Crystal  Space group  Functional  C_abs/V of a small sphere in water (400–700 nm) [μm²/μm³]  C_abs/V of a small sphere in water (700–1350 nm) [μm²/μm³]
monoclinic Ca₈PdAg₂  No. 12  r2SCAN  54  6.8
orthorhombic BaLaAg₄  No. 47  r2SCAN  36  6.5
monoclinic IrZnSn₄  No. 12  r2SCAN  8.8  3.1
tetragonal NiPtCu  No. 129  r2SCAN  17  3.2
rhombohedral Pt₂TeSe  No. 160  r²SCAN+rVV10  17  6.4
hexagonal Ca₂Pd₃Ag  No. 194  r2SCAN  20  6.3
tetragonal Y₃Te₂Se  No. 139  r²SCAN+rVV10  32  10
tetragonal La₂NiPt₃Sn₄  No. 115  r2SCAN  20  7.4
tetragonal PrCuGa₃  No. 107  r2SCAN  12  4.5
tetragonal V₂MoRh₃  No. 123  r2SCAN  7.3  3.4
AgSb5  Cmmm  r²SCAN+rVV10  6.6  2.0
monoclinic Ba₂In₃Ge  No. 8  r2SCAN  12  5.0